Formula & Symmetry & Theory & Remark & Result \\
\hline
antiperovskite Co3CuN & - & DFT (LDA) & doubtful & cell volume (Z = 1) 47.65 Å³ \\
AuGeP2 & I-42d & DFT-r2SCAN & - & cell volume V 331.5 Å³; number of atoms in the cell 16 \\
Sc3In2AgSe8 & R3m & BEEF-vdW & - & conventional cell volume (hexagonal axes) 1127 Å³; number of formula units Z 3 \\
RbHgGeF6 & C2/m & DFT-HSE06 & - & unit cell volume (36 atoms) 635.0 Å³ \\
CuGaPb2 & I4/mcm & DFT-r2SCAN & - & cell volume (32 atoms) 738.2 Å³ \\
TaMnAu6 & C2/m & DFT-HSE06 & - & unit cell volume (16 atoms) 275.9 Å³ \\
Sr3Mg3N4 & P2/m & DFT-PBEsol & - & cell volume (10 atoms) 182.1 Å³ \\
K3MnZn2F9 & P63/mmc & PBE+U & - & volume of the unit cell 456.3 Å³; number of atoms in the cell 30 \\
GaAlNP & Pmm2 & DFT-PBE & - & unit cell volume 62.03 Å³; number of atoms in the cell 4 \\
PaNi2B2 & C2/c & DFT-r2SCAN & - & cell volume V (20 atoms) 239.4 Å³; volume per atom 11.97 Å³ \\
Ca2AuZnGe2 & Pmc21 & DFT-r2SCAN & - & unit cell volume 248.4 Å³; number of formula units Z 2 \\
Mn2I3Br & P3m1 & r²SCAN+rVV10 & - & conventional cell volume 190.3 Å³; number of formula units Z 1; volume per atom 31.72 Å³ \\
GaAlO3 & Cm & PET-OMat-S (machine-learned potential) & - & volume of the unit cell 206.2 Å³; number of formula units Z 4 \\
Li2CdGeBr6 & R3 & r²SCAN+rVV10 & - & cell volume V (hexagonal axes, Z = 3) 767.1 Å³; volume per atom 25.57 Å³ \\
AgIn2AsS2 & I-4m2 & r²SCAN+rVV10 & - & cell volume V 306.4 Å³; number of formula units Z 2; volume per atom 25.53 Å³ \\
In6Ga2Te7S & Amm2 & DFT-PBE & - & cell volume V 1015 Å³; number of atoms in the cell 32; volume per atom 31.73 Å³ \\
Pd3Au & I4/mmm & optB88-vdW & - & volume of the conventional unit cell 127.2 Å³; number of atoms in the cell 8; volume per atom 15.91 Å³ \\
gallium arsenide & - & PET-OMAD-S (machine-learned potential) & - & conventional cell volume 181.7 Å³; number of formula units Z 4 \\
GdAlO3 perovskite & Pnma & optB88-vdW & - & unit-cell volume (Z = 4) 210.8 Å³; volume per atom 10.54 Å³ \\
BaMgGe & P4/nmm & DFT-r2SCAN & - & volume of the conventional unit cell 172.5 Å³; number of formula units Z 2 \\
AuAg2Sn4 & C2/m & DFT-r2SCAN & - & unit-cell volume 328.2 Å³; number of atoms in the cell 14 \\
Cd3TeS2 & Fdd2 & r²SCAN+rVV10 & - & volume of the unit cell 2676 Å³; number of atoms in the cell 96; volume per atom 27.87 Å³ \\
Hf2WIn & P4/mmm & PET-OMat-S (machine-learned potential) & - & volume of the conventional unit cell (Z = 1) 81.15 Å³ \\
molybdenum trichloride & Pnna & r²SCAN+U+rVV10 & - & unit-cell volume 788.5 Å³; number of formula units Z 8; volume per atom 24.64 Å³ \\
YAgSe2 & P3m1 & SCAN & - & cell volume (Z = 1) 104.7 Å³ \\
Mg3FeF8 & Cmmm & MACE-MPA-0 (machine-learned potential) & - & volume of the conventional unit cell (24 atoms) 283.7 Å³; volume per atom 11.82 Å³ \\
CaMgZn2Se4 & Amm2 & PET-OMAD-S (machine-learned potential) & - & volume of the conventional unit cell (Z = 2) 438.7 Å³; volume per atom 27.42 Å³ \\
In2MoS2 & P3m1 & r²SCAN+rVV10 & - & cell volume V 316.8 Å³; number of formula units Z 3; volume per atom 21.12 Å³ \\
Y2Ga2AlInN6 & P1 & DFT-PBE & - & unit cell volume 168.9 Å³; number of atoms in the cell 12 \\
BaCaRu2Si2 & P4mm & DFT-r2SCAN & - & unit cell volume (6 atoms) 140.6 Å³; volume per atom 23.43 Å³ \\
Ge3Si3C2 & Pm & DFT-r2SCAN & - & volume of the conventional unit cell (8 atoms) 129.7 Å³ \\
TiMoN2 & P4/mmm & DFT-r2SCAN & - & unit cell volume (4 atoms) 39.48 Å³ \\